Simulation summary

Compound; Symmetry; System; Functional; Remark; Result
Ti2TlC; P63/mmc; -; r2SCAN with spin–orbit coupling; The undoped crystal's own electrons and holes change the coefficient by 10 μV/K or more up to 10²¹ per cm³ at 300 K, up to 10²¹ at 600 K and up to 10²¹ at 900 K, and the second set's often at heavier doping and lower temperature too. Those values hang on the overlap, and on giving electrons and holes the same relaxation time. r2SCAN can close a real gap. HSE06 gives these bands no gap; "intrinsic σ/τ at 300 K 250 ×10¹⁸ per Ω m s; intrinsic σ/τ at 600 K 250 ×10¹⁸ per Ω m s; intrinsic σ/τ at 900 K 250 ×10¹⁸ per Ω m s"
Mg3RhAu; Cmcm; -; DFT (r2SCAN); elastically unstable; density 7.31 g cm⁻³
Al₂BiSbO₈; Cmmm, No. 65; (100) slab, 9.6 Å thick layer; DFT-LDA; doubtful: it includes the strain energy of another functional's geometry; γ_surf 1.93 J m⁻²
YOCl; R3̄m, No. 166; -; r2SCAN+rVV10; without LO-TO splitting; highest phonon wavenumber at q = 0 (without LO–TO splitting) 511 cm⁻¹
Ag2CuPtO4; P2/m; -; r2SCAN+U; -; "theoretical direct gap Eg^dir 0.86 eV; theoretical E_gap with SO coupling 0.77 eV"
KOsTeO₆; P312, No. 149; Os-189 Mossbauer data; DFT (r2SCAN); -; δ(Os) relative to the ¹⁸⁹Ir source -0.17 mm/s
ZnIr₂Se₄; Fd3̄m, No. 227; mobile electrons; r2SCAN with spin–orbit coupling; The undoped crystal's own electrons and holes change the coefficient by 10 μV/K or more up to 10¹⁹ per cm³ at 900 K, and the second set's often at heavier doping and lower temperature too. Those values hang on the gap, and on giving electrons and holes the same relaxation time. r2SCAN usually makes a gap too narrow. HSE06 gives these bands a gap of 1.59 eV; "Seebeck coefficient at 900 K and a carrier concentration of 1e+18 cm⁻³ -436 μV K⁻¹; Seebeck coefficient at 900 K and a carrier concentration of 1e+19 cm⁻³ -472 μV K⁻¹; Seebeck coefficient at 900 K and a carrier concentration of 1e+20 cm⁻³ -294 μV K⁻¹; Seebeck coefficient at 900 K and a carrier concentration of 1e+21 cm⁻³ -142 μV K⁻¹"
C₆H₄N₃Cl; P1̄, No. 2; -; r2SCAN+rVV10 shifted to the HSE06 gap; -; "photon energy hν at the 1 per micron onset of direct absorption 3.72 eV; theoretical excess of the optical onset over the energy gap 0.01 eV; photon energy hν at the 10 per micron onset of direct absorption 3.77 eV; α_dir(589 nm) 0.00 per μm; photovoltaic efficiency limit of a 0.5 μm film from direct optical transitions 0.5 %"
HfAu2Zn; P4/mmm; -; DFT (r2SCAN); -; "real dielectric function ε1(633 nm) -9.6; imaginary part of the relative permittivity at 633 nm 9.0"
GaSiTe₃; P3̄1m, No. 162; -; r2SCAN with spin–orbit coupling; The undoped crystal's own electrons and holes change the coefficient by 10 μV/K or more up to 10¹⁸ per cm³ at 300 K, up to 10¹⁹ at 600 K and up to 10²⁰ at 900 K, and the second set's often at heavier doping and lower temperature too. Those values, of which some even have their sign reversed, hang on the gap, and on giving electrons and holes the same relaxation time. r2SCAN usually makes a gap too narrow. HSE06 gives these bands a gap of 0.42 eV; "σaa/τ at zero doping and T = 300 K 0.11 ×10¹⁸ per Ω m s; σaa/τ at zero doping and T = 600 K 1.4 ×10¹⁸ per Ω m s; σaa/τ at zero doping and T = 900 K 4.5 ×10¹⁸ per Ω m s; intrinsic σ/τ along c at 300 K 0.048 ×10¹⁸ per Ω m s; intrinsic σ/τ along c at 600 K 0.76 ×10¹⁸ per Ω m s; intrinsic σ/τ along c at 900 K 3.0 ×10¹⁸ per Ω m s"
Y₄Mg₃Pd; P4/mmm, No. 123; -; DFT (r2SCAN); -; "average Bader volume of Y 21.6 Å^3; average Bader volume of Mg 29.0 Å^3; average Bader volume of Pd 33.6 Å^3"
TaN; P6̄2m, No. 189; -; DFT (r2SCAN); -; "TCR at 300 K 0.44 % per K; ρ(77 K) 1.2 micro-ohm cm; ρ_wire (8 nm, 300 K, best of three axes) 31 micro-ohm cm; current-weighted electron mean free path at 300 K 34 nm; Drude relaxation time at 300 K 40 fs; electronic part of the thermal conductivity at 300 K derived from the electrical resistivity via the W–F law 64 W/(m·K)"